Simulation summary

Q: What does DFT (r2SCAN) give for In3AlAs4 [I-42m]?
A: The lowest optical phonon at the zone centre (negative if imaginary) is 60.80 cm⁻¹, the mean lattice thermal conductivity at 300 K is 16.38 W/(m K), the lattice thermal conductivity across the c axis at 300 K is 16.90 W/(m K), the lattice thermal conductivity along the c axis at 300 K is 15.32 W/(m K) and the mean lattice thermal conductivity at 300 K with a single isotope of each element is 16.40 W/(m K).

Task: estimate the r²SCAN+rVV10 result for CsAgB2Cl8 [P-3].
Answer: field gradient Vzz (Cs) 3.48 ×10²¹ V/m², field gradient's asymmetry (Cs) 0.00, quadrupole coupling size (Cs) 0.289 MHz, highest NQR line (Cs) 0.062 MHz, field gradient Vzz (Ag) -0.48 ×10²¹ V/m² and field gradient's asymmetry (Ag) 0.00

Q: What does r²SCAN+U give for Ce5V2O12 [P1]?
A: The mean Bader charge (Ce) is 2.28 e, the mean Bader charge (V) is 2.06 e and the mean Bader charge (O) is -1.29 e.

Q: What does DFT (r2SCAN) give for Ba5Zn2(BO3)4F2 [C2/c]?
A: The distance to the next valence band is 0.00 eV.